DFT results

We ran r2SCAN+rVV10 on cubic Cs2AgBiBr6 (Fm-3m, No. 225) and found that its density-of-states mass of the electrons is 0.75 mₑ, its density-of-states mass of the holes is 1.09 mₑ, its electrons' least distance to the next band, among the states near their edge is 2.06 eV, its electron mass in the lightest direction is 0.30 mₑ, its electron mass in the heaviest direction is 0.30 mₑ and its distance from the electrons' edge to the other spin's is 0.00 eV.